Simulation summary

crystal & space group & system & functional & result \\
\hline
ordered Sn$_{0.8}$Ge$_{0.2}$S & I4, #79 & - & GGA-PBEsol & energy of formation -0.4 eV per atom \\
Cs$_{2}$TiF$_{4}$Cl$_{2}$ & C2/m, #12 & at 3 GPa & HISS & lowest optical phonon at the zone centre (negative if imaginary) 45.34 cm⁻¹ \\